Computed values

According to DFT-r2SCAN, Ca3Au2AgTl3 (P-62m) has a unit cell volume (Z = 1) of 221.0 Å³ and a volume per atom of 24.56 Å³.

According to DFT-r2SCAN, AgAu2In (Pmmn, #59) has a cell volume V (Z = 2) of 147.1 Å³.

According to r2SCAN+rVV10, Ba11S26Ta6 (P1, #1) has a volume of the unit cell of 1129 Å³ and a number of atoms in the cell of 43.

According to MACE-MPA-0 (machine-learned potential), N5Nb3Ti2 (P-6m2, #187) has a volume of the conventional unit cell of 104.9 Å³, a number of atoms in the cell of 10 and a volume per atom of 10.49 Å³.

At the r2SCAN+rVV10 level, As4CdGeIn2 (I-42m, #121) shows a conventional cell volume (Z = 2) of 424.2 Å³.

At the MS1 level, PdPtScZn (F-43m, #216) shows a cell volume of 251.1 Å³ and a number of atoms in the cell of 16.

At the DFT-r2SCAN level, Ba2Nb5O9 (P4/mmm, #123) shows a unit cell volume (Z = 1) of 213.9 Å³.

At the DFT-r2SCAN level, Cl2LiNa (P3m1, #156) shows a volume of the unit cell of 87.68 Å³ and a number of formula units Z of 1.

According to MACE-MPA-0 (machine-learned potential), Ni3Si (Pm-3m, #221) has a unit cell volume of 43.08 Å³ and a number of formula units Z of 1.

According to DFT-r2SCAN, Cu2MoTi2 (I4/mmm, #139) has a volume of the conventional unit cell (Z = 2) of 143.0 Å³.

At the DFT (LDA) level, Co3NiSi8 (Cmmm, #65) shows a unit cell volume (24 atoms) of 297.0 Å³.

According to DFT (LDA), H2O6P2Zr (P-3, #147) has a unit cell volume of 132.1 Å³, a number of formula units Z of 1 and a volume per atom of 12.01 Å³.

According to DFT-r2SCAN, Ag4In4Sr3 (Immm, #71) has a volume of the conventional unit cell (Z = 2) of 580.1 Å³.

According to DFT-PBEsol, O4Sn2Ti (P-3m1, #164) has a cell volume V (Z = 2) of 231.8 Å³.

According to DFT-r2SCAN, AsMnNdO (P4/nmm, #129) has a cell volume of 148.2 Å³, a number of formula units Z of 2 and a volume per atom of 18.52 Å³.

At the DFT-HSE06 level, In2NbRh3 (P4/mmm, #123) shows a unit cell volume of 96.39 Å³ and a number of formula units Z of 1.

According to DFT-PBEsol, ThCr2Si2-type Co2LaP2 (I4/mmm, #139) has a conventional cell volume of 153.8 Å³ and a number of atoms in the cell of 10.

At the PET-OMAD-S (machine-learned potential) level, Sr2CaV2O7 (Amm2) shows a volume of the unit cell (48 atoms) of 565.7 Å³.

At the DFT-PBEsol level, Fe7MnNi2Pd6 (C2, #5) shows a unit-cell volume of 406.9 Å³, a number of formula units Z of 2 and a volume per atom of 12.71 Å³.

At the DFT-PBE level, LaPtSi3 (I4mm, #107) shows a unit cell volume of 185.4 Å³ and a number of atoms in the cell of 10.

According to DFT-r2SCAN, Ba2GaSiZn2 (P-6m2, #187) has a unit cell volume of 166.7 Å³ and a number of formula units Z of 1.

According to PET-OMAD-S+D3(BJ) (machine-learned potential), C2GeSi (R3m, #160) has a volume of the conventional unit cell (hexagonal axes, 12 atoms) of 177.9 Å³.

At the DFT-r2SCAN level, CdO2Sr (Pnma, #62) shows a volume of the unit cell (Z = 4) of 241.9 Å³.

At the PET-MAD-S 1.6 (machine-learned potential) level, NaO6ScSe2 (Pnma, #62) shows a conventional cell volume of 571.7 Å³ and a number of formula units Z of 4.

At the DFT (LDA) level, zincblende GaSb (F-43m, #216) shows a cell volume V (Z = 4) of 222.3 Å³.

At the SevenNet-0 (machine-learned potential) level, AlAs4Ga3 (P3m1, #156) shows a volume of the unit cell of 380.0 Å³ and a number of formula units Z of 2.

According to DFT-r2SCAN, CuMgPd2 (P4/mmm, #123) has a volume of the conventional unit cell (4 atoms) of 56.80 Å³.

At the r2SCAN+rVV10 level, B31GeN32 (Imm2, #44) shows a conventional cell volume (Z = 2) of 1140 Å³.

According to DFT-PBEsol, CrO6Os (P4/mbm, #127) has a unit cell volume (16 atoms) of 189.9 Å³.

According to DFT-r2SCAN, CdGe2Mn2Re (Cccm, #66) has a volume of the unit cell of 427.5 Å³ and a number of atoms in the cell of 24.

At the DFT-r2SCAN level, K6SrSi4O12 (C2/m) shows a unit cell volume of 1497 Å³ and a number of formula units Z of 4.

At the optB88-vdW level, AsFSn2 (Pmn21, #31) shows a volume of the conventional unit cell of 215.0 Å³, a number of atoms in the cell of 8 and a volume per atom of 26.87 Å³.